At the r2SCAN level, orthorhombic Ba4RhIr2O10 (No. 36) shows an electric field gradient Vzz at Rh of 11.2 ×10²¹ V/m² and a Rh-site field-gradient asymmetry parameter of 0.26.
At the r2SCAN level, monoclinic La2RhPt (No. 11) shows an electric field gradient Vzz at Rh of 4.96 ×10²¹ V/m² and a Rh-site field-gradient asymmetry parameter of 0.89.
According to r2SCAN, tetragonal Ta3Mn4Ga (No. 123) has an electric field gradient Vzz at Ga of -3.15 ×10²¹ V/m², a Ga-site field-gradient asymmetry parameter of 0.00, a Ga quadrupolar coupling constant CQ (absolute value) of 13.0 MHz and a max. NQR freq. (Ga) of 6.51 MHz.
At the r2SCAN+rVV10 level, orthorhombic Pb3SnTe4 (No. 31) shows an electric field gradient Vzz at Sn of -4.18 ×10²¹ V/m² and a Sn-site field-gradient asymmetry parameter of 0.24.
According to r2SCAN, trigonal RaHfTeO6 (No. 163) has an electric field gradient Vzz at Ra of -20.8 ×10²¹ V/m², a Ra-site field-gradient asymmetry parameter of 0.00, an electric field gradient Vzz at Hf of 15.3 ×10²¹ V/m², a Hf-site field-gradient asymmetry parameter of 0.00, a Hf quadrupolar coupling constant CQ (absolute value) of 1250 MHz and a max. NQR freq. (Hf) of 268 MHz.
At the r2SCAN+rVV10 level, cubic Fr2RbInI6 (No. 225) shows an electric field gradient Vzz at Fr of 0.00 ×10²¹ V/m², an electric field gradient Vzz at Rb of 0.00 ×10²¹ V/m², an electric field gradient Vzz at In of 0.00 ×10²¹ V/m², an electric field gradient Vzz at I of 35.4 ×10²¹ V/m², an I-site field-gradient asymmetry parameter of 0.00 and an I quadrupolar coupling constant CQ (absolute value) of 590 MHz.
According to r2SCAN, Y2Pt3Sn5 (Ibam) has an electric field gradient Vzz at Y of -3.83 ×10²¹ V/m² and an Y-site field-gradient asymmetry parameter of 0.14.
At the r2SCAN+U+rVV10 level, tetragonal K2MoBr6 (No. 87) shows an electric field gradient Vzz at K of -0.37 ×10²¹ V/m², a K-site field-gradient asymmetry parameter of 0.01, a K quadrupolar coupling constant CQ (absolute value) of 0.542 MHz, a max. NQR freq. (K) of 0.271 MHz, an electric field gradient Vzz at Mo of -11.0 ×10²¹ V/m² and a Mo-site field-gradient asymmetry parameter of 0.00.
According to r2SCAN, thortveitite (Sc2Si2O7) (No. 12) has an electric field gradient Vzz at Sc of 3.87 ×10²¹ V/m², a Sc-site field-gradient asymmetry parameter of 0.50, a Sc quadrupolar coupling constant CQ (absolute value) of 20.6 MHz, a max. NQR freq. (Sc) of 4.30 MHz, an electric field gradient Vzz at Si of 1.96 ×10²¹ V/m² and a Si-site field-gradient asymmetry parameter of 0.35.
According to r2SCAN, Zr2InC MAX phase (No. 194) has an electric field gradient Vzz at Zr of 4.67 ×10²¹ V/m², a Zr-site field-gradient asymmetry parameter of 0.00, a Zr quadrupolar coupling constant CQ (absolute value) of 19.9 MHz, a max. NQR freq. (Zr) of 5.96 MHz, an electric field gradient Vzz at In of -27.1 ×10²¹ V/m² and an In-site field-gradient asymmetry parameter of 0.00.
At the r2SCAN level, tetragonal CaVMnP2 (No. 119) shows an electric field gradient Vzz at Ca of -1.05 ×10²¹ V/m², a Ca-site field-gradient asymmetry parameter of 0.00, a Ca quadrupolar coupling constant CQ (absolute value) of 1.04 MHz, a max. NQR freq. (Ca) of 0.222 MHz, an electric field gradient Vzz at V of 1.63 ×10²¹ V/m² and a V-site field-gradient asymmetry parameter of 0.00.
At the r2SCAN level, tetragonal Ta2MnRu3 (No. 123) shows an electric field gradient Vzz at Ta of 6.46 ×10²¹ V/m², a Ta-site field-gradient asymmetry parameter of 0.00, a Ta quadrupolar coupling constant CQ (absolute value) of 495 MHz, a max. NQR freq. (Ta) of 106 MHz and an electric field gradient Vzz at Mn of -0.02 ×10²¹ V/m².
According to r2SCAN, tetragonal Zn2SnGeN4 (No. 82) has an electric field gradient Vzz at Sn of -3.51 ×10²¹ V/m², a Sn-site field-gradient asymmetry parameter of 0.00, an electric field gradient Vzz at Ge of -0.44 ×10²¹ V/m², a Ge-site field-gradient asymmetry parameter of 0.00, a Ge quadrupolar coupling constant CQ (absolute value) of 2.08 MHz and a max. NQR freq. (Ge) of 0.347 MHz.
At the r2SCAN level, tetragonal VNiAl2 (No. 123) shows an electric field gradient Vzz at V of 0.63 ×10²¹ V/m², a V-site field-gradient asymmetry parameter of 0.00, a V quadrupolar coupling constant CQ (absolute value) of 0.786 MHz, a max. NQR freq. (V) of 0.168 MHz, an electric field gradient Vzz at Ni of 1.49 ×10²¹ V/m² and a Ni-site field-gradient asymmetry parameter of 0.00.
According to r2SCAN+rVV10, monoclinic Ba2InSe4 (No. 11) has an electric field gradient Vzz at In of 11.2 ×10²¹ V/m², an In-site field-gradient asymmetry parameter of 0.35, an In quadrupolar coupling constant CQ (absolute value) of 210 MHz and a max. NQR freq. (In) of 34.6 MHz.
According to r2SCAN, Ni3Te2 (Ibam) has an electric field gradient Vzz at Te of -6.72 ×10²¹ V/m² and a Te-site field-gradient asymmetry parameter of 0.70.
At the r2SCAN level, orthorhombic Sc12Co5Te (No. 71) shows an electric field gradient Vzz at Te of -3.21 ×10²¹ V/m² and a Te-site field-gradient asymmetry parameter of 0.55.
According to r2SCAN+rVV10, Rb6OSI2 (Fm-3m) has an electric field gradient Vzz at I of 0.00 ×10²¹ V/m².
According to r2SCAN, hexagonal La3NiAl3Si2 (No. 189) has an electric field gradient Vzz at La of 5.74 ×10²¹ V/m², a La-site field-gradient asymmetry parameter of 0.47, a La quadrupolar coupling constant CQ (absolute value) of 28.6 MHz, a max. NQR freq. (La) of 5.98 MHz, an electric field gradient Vzz at Ni of 3.24 ×10²¹ V/m² and a Ni-site field-gradient asymmetry parameter of 0.11.
At the r2SCAN level, Gd3BiO7 (Cmcm) shows an electric field gradient Vzz at Bi of 31.7 ×10²¹ V/m², a Bi-site field-gradient asymmetry parameter of 0.35, a Bi quadrupolar coupling constant CQ (absolute value) of 323 MHz and a max. NQR freq. (Bi) of 53.4 MHz.
According to r2SCAN, rhombohedral Nb7Rh (No. 166) has an electric field gradient Vzz at Rh of 1.34 ×10²¹ V/m² and a Rh-site field-gradient asymmetry parameter of 0.00.
At the r2SCAN+rVV10 level, tetragonal KCdAs (No. 129) shows an electric field gradient Vzz at K of 0.27 ×10²¹ V/m², a K-site field-gradient asymmetry parameter of 0.00, a K quadrupolar coupling constant CQ (absolute value) of 0.395 MHz, a max. NQR freq. (K) of 0.197 MHz, an electric field gradient Vzz at Cd of -0.67 ×10²¹ V/m² and a Cd-site field-gradient asymmetry parameter of 0.00.
At the r2SCAN level, hexagonal Y3Hf3CoTe2 (No. 189) shows an electric field gradient Vzz at Co of 0.48 ×10²¹ V/m², a Co-site field-gradient asymmetry parameter of 0.00, a Co quadrupolar coupling constant CQ (absolute value) of 4.83 MHz, a max. NQR freq. (Co) of 1.03 MHz, an electric field gradient Vzz at Te of -13.9 ×10²¹ V/m² and a Te-site field-gradient asymmetry parameter of 0.00.
According to r2SCAN+rVV10, orthorhombic Ba3Al2As4 (No. 62) has an electric field gradient Vzz at Al of -0.79 ×10²¹ V/m², an Al-site field-gradient asymmetry parameter of 0.87, an Al quadrupolar coupling constant CQ (absolute value) of 2.81 MHz and a max. NQR freq. (Al) of 0.759 MHz.